| crystal | space group | method | remark | magnetic moment [μB per formula unit] |
|---|---|---|---|---|
| Cs2RbCo3F9 | P6_3/mmc | PBE+U | another spin order may be lower | 6.0 |
| MnCuPt6 | I4/mmm | r²SCAN | - | 0.00 |
| Ca2Er3Te6 | C2/m | r2SCAN+rVV10 | 4f moments left out | 0.00 |
| BaSrCoF6 | P-31c | r2SCAN+U | - | 3.00 |
| Mn2CoSi3 | Cmmm | AM05 | not the ground state | 3.74 |
| NaMnCl4 | P2_1/c | r2SCAN+U+rVV10 | - | 4.00 |
| NiMo2O7 | P2_1 | r2SCAN+U | - | 0.00 |
| BaPbTi2O6 | Pmm2 | r²SCAN | - | 0.00 |